r²SCAN with HSE06 band edges gives F on O's site in SrZr4(AsO4)6 (R-3) (site 18f at 0.08 0.22 0.7, in the growth that favours it most) a formation energy with Fermi level at valence band top (charge +1) of -2.09 eV and a formation energy with Fermi level at valence band top (charge -1) of 3.96 eV.
DFT-r2SCAN gives Ca3La2Ag9 (C222) a plasma frequency of 3.08 eV, a rms Fermi velocity of 3.95 ×10⁵ m/s, a resistivity times mean free path of 22.3 ×10⁻¹⁶ Ω m², a lowest plasma frequency of 2.97 eV, a highest plasma frequency of 3.17 eV and a resistivity times mean free path along best axis of 21.1 ×10⁻¹⁶ Ω m².
rev-vdW-DF2 gives Nd2Cu2Hg (Cmmm) a formation energy of -0.35 eV/atom.
r²SCAN shifted to the HSE06 gap gives Ca2ScPaN4 (P2/m) a computed onset above band gap of 0.27 eV, an onset of direct absorption at 10 per μm of 2.94 eV, a direct absorption at 589 nm of 0.00 per μm and an efficiency of an ideal solar cell 0.5 μm thick by direct absorption of 13.9 %.
r²SCAN+rVV10 predicts that orthorhombic caesium lead bromide has a mean Bader basin volume (Cs) of 37.7 Å³, a mean Bader basin volume (Pb) of 25.6 Å³ and a mean Bader basin volume (Br) of 40.3 Å³.
DFT-r2SCAN predicts that LaMg9Ni3 (C2/m) has an electrons per atom (filled shells, La 5d) of 3.2, a band centre from the Fermi level (filled shells, La 5d) of -1.44 eV, an electrons per atom (filled shells, La 4f) of 0.1, a band centre from the Fermi level (filled shells, La 4f) of -1.16 eV, an electrons per atom (filled shells, Ni 3d) of 9.1 and a band centre from the Fermi level (filled shells, Ni 3d) of -1.37 eV.
r²SCAN shifted to the HSE06 gap predicts that PrNb3O9 (P2_1/c) has a refractive index at long wavelengths of 2.21, an electronic permittivity of 4.87, a refractive index at 589 nm of 2.28, a birefringence at long wavelengths of 0.068, a birefringence at 589 nm of 0.075 and a Abbe number of 24.
GW (G0W0 from r²SCAN) predicts that SbTeCl (C2/m) (on the lattice of SbSeCl) has a computed smallest direct gap of 1.424 eV.
DFT-r2SCAN predicts that the FeCoAl2 (101) surface (Imma) has a work function of 4.42 eV.
DFT-r2SCAN gives ordered Cr2Se1.5S1.5 (R3) (at T = 300 K) a cubic forces at classical thermal displacements percent of harmonic of 17, a four phonon percent of heat carrying phonons scattering of 3 and a tunnelling percent of conductivity of 1.
DFT-r2SCAN predicts that Au3ScO6 (P-1) (at T = 600 K) has a median speed (heat carriers along the worst direction) of 1.4 km/s and a median lifetime (heat carriers along the worst direction) of 6.4 ps.
r²SCAN+rVV10 predicts that Cs2AgRuCl6 (Fm-3m) has a mean Bader charge (Cs) of 0.87 e, a mean Bader charge (Ag) of 0.71 e, a mean Bader charge (Ru) of 1.20 e and a mean Bader charge (Cl) of -0.61 e.